* CaCdCoF6 [P-31c]: HSE computed electronic band gap 4.39 eV
* AlSiO3 [P-31m], under biaxial strain of +1% in the (0001) plane: GW (G₀W₀@r²SCAN) computed electronic band gap 8.01 eV